Computed values

AuHfSi [No. 62]
functional: DFT-r2SCAN
E_f: -0.58 eV/atom

Al3Pt2Mg2 [No. 12]
functional: DFT-r2SCAN
unscreened plasma frequency: 5.31 eV
Fermi velocity v_F (rms): 8.76 ×10⁵ m/s
ρ_0 × λ: 16.8 ×10⁻¹⁶ Ω m²
plasma frequency along the direction where it is lowest: 3.44 eV
max. plasma freq.: 6.90 eV
resistivity–mean free path product along the best axis: 10.7 ×10⁻¹⁶ Ω m²

Zn0.1875Cd0.8125Se/MgSe heterojunction grown on Zn0.125Cd0.875Se(001)
functional: HSE06 + SOC
conduction band lineup (MgSe measured from Zn0.1875Cd0.8125Se): 1.20 eV
valence band lineup (Zn0.1875Cd0.8125Se measured from MgSe): 0.743 eV
calculated band gap of Zn0.1875Cd0.8125Se: 1.48 eV
calculated band gap of MgSe: 3.42 eV

ordered TlGaS1.5Te0.5 [No. 156], at p = 2 GPa
functional: DFT (LDA)
mean atomic volume: 24.1 A^3/atom